First-principles data

When Ta3Co (Pm-3n) is calculated with r2SCAN meta-GGA, the interband imaginary permittivity ε″ at 3 eV is 16 and the interband imaginary permittivity ε″ at 5 eV is 8.4.